With r2SCAN meta-GGA, we obtain for Pt4RbY in R-3m a cell volume (hexagonal axes) of 714.6 Å³, a number of atoms in the cell of 36 and a volume per atom of 19.85 Å³. Calculations on InF (indium monofluoride) in Pbcm with r2SCAN+rVV10 yield a unit cell volume (Z = 4) of 150.2 Å³. Calculations on ordered PtI0.75Br2.25 in P1 with r2SCAN meta-GGA yield a cell volume V of 477.4 Å³ and a number of atoms in the cell of 16. With r2SCAN meta-GGA, we obtain for B5CV4 in Cmcm a unit cell volume of 330.8 Å³, a number of formula units Z of 4 and a volume per atom of 8.270 Å³.